Crystal	Space group	Method	Result
Bi2MnSr	I4/mmm	r2SCAN+rVV10	orbital-resolved DOS at EF for Sr 4d (eV⁻¹ per Sr atom) 0.29; orbital-resolved DOS at EF for Mn 3d (eV⁻¹ per Mn atom) 0.033; orbital-resolved DOS at EF for Bi 6s (eV⁻¹ per Bi atom) 0.005; orbital-resolved DOS at EF for Bi 6p (eV⁻¹ per Bi atom) 0.20
RhMnGe	Pnma	r2SCAN	orbital-resolved DOS at EF for Mn 3d (eV⁻¹ per Mn atom) 0.25; orbital-resolved DOS at EF for Rh 4d (eV⁻¹ per Rh atom) 0.23; orbital-resolved DOS at EF for Ge 4s (eV⁻¹ per Ge atom) 0.032; orbital-resolved DOS at EF for Ge 4p (eV⁻¹ per Ge atom) 0.21
Co3Ni2Pt2	C2/m	r2SCAN	orbital-resolved DOS at EF for Co 3d (eV⁻¹ per Co atom) 0.91; orbital-resolved DOS at EF for Ni 3d (eV⁻¹ per Ni atom) 0.94; orbital-resolved DOS at EF for Pt 5d (eV⁻¹ per Pt atom) 0.33
MoP4	C2/c	r2SCAN	orbital-resolved DOS at EF for Mo 4d (eV⁻¹ per Mo atom) 0.16; orbital-resolved DOS at EF for P 3p (eV⁻¹ per P atom) 0.023
IrRuO4	Cmmm	r2SCAN	orbital-resolved DOS at EF for Ru 4d (eV⁻¹ per Ru atom) 0.50; orbital-resolved DOS at EF for Ir 5d (eV⁻¹ per Ir atom) 0.70; orbital-resolved DOS at EF for O 2p (eV⁻¹ per O atom) 0.21
Zn4LaCa2Si4	Immm	r2SCAN	orbital-resolved DOS at EF for Ca 3d (eV⁻¹ per Ca atom) 0.50; orbital-resolved DOS at EF for La 5d (eV⁻¹ per La atom) 0.95; orbital-resolved DOS at EF for La 4f (eV⁻¹ per La atom) 0.079; orbital-resolved DOS at EF for Zn 3d (eV⁻¹ per Zn atom) 0.014; orbital-resolved DOS at EF for Si 3p (eV⁻¹ per Si atom) 0.26
AlPdAu2	Fmmm	r2SCAN	orbital-resolved DOS at EF for Au 5d (eV⁻¹ per Au atom) 0.092; orbital-resolved DOS at EF for Pd 4d (eV⁻¹ per Pd atom) 0.26; orbital-resolved DOS at EF for Al 3p (eV⁻¹ per Al atom) 0.34
SnPdEu	Pnma	r2SCAN	orbital-resolved DOS at EF for Eu 5d (eV⁻¹ per Eu atom) 0.40; orbital-resolved DOS at EF for Eu 4f (eV⁻¹ per Eu atom) 0.66; orbital-resolved DOS at EF for Pd 4d (eV⁻¹ per Pd atom) 0.18; orbital-resolved DOS at EF for Sn 5s (eV⁻¹ per Sn atom) 0.033; orbital-resolved DOS at EF for Sn 5p (eV⁻¹ per Sn atom) 0.58